First-principles data

We ran WC on ScRhZn3Cd (space group R3m, no. 160) (remark: doubtful: it includes the strain energy of another functional's geometry) and found that its mixing energy relative to ScRhZn4 and ScRhCd4 in the F-43m structure is 38.60 meV per atom.